Fm-3m LiF(100) on Fm-3m SnF3(100), fit 2 by r2SCAN+rVV10 with HSE06 band edges -> valence band offset of LiF with respect to SnF₃ -2.08 eV, conduction band offset of LiF with respect to SnF₃ 5.80 eV
calomel (HgCl) by HSE06+D3 -> a-axis length 4.443 angstrom, cell length c 10.960 angstrom [measured: a = 4.459, c = 11 Å (tetragonal)]
Al₃Cr₂V₄C₃ (C2/c, No. 15) by r2SCAN meta-GGA -> n(C 2p) per atom summed over filled states 3.2, occupied C 2p band center relative to the Fermi level -4.72 eV
Al₄Sc₂Sr₆O₁₅ (C2, No. 5) by HSE06 hybrid DFT -> high-frequency dielectric constant 3.24, refr. index 1.80, linear birefringence 0.012, sub-gap reflectivity R 0.082, electronic polarizability 37.4 Å³ per formula unit
GaZn₂Ni₁₂Hf (P4/mmm, No. 123) by r2SCAN meta-GGA -> Fermi-level DOS including spin-orbit effects 0.57 per eV per atom
CuZr₄C₂S (P6̄m2, No. 187) by r2SCAN meta-GGA -> total magnetic moment per atom 0.09 μB/atom
RbHgIF2 (P21/m) by r2SCAN+rVV10 -> electron effective mass along a direction 7° from [100] 0.35 m₀, effective mass of electrons along the crystallographic b axis 0.73 m₀, electron mass 7° off the ab-plane normal 1.1 m₀
MnMg₃N₃ (Cmcm, No. 63) by r2SCAN meta-GGA -> E above hull 83 meV per atom, cohesive energy 4.03 eV atom⁻¹, theoretical density 3.50 g/cm3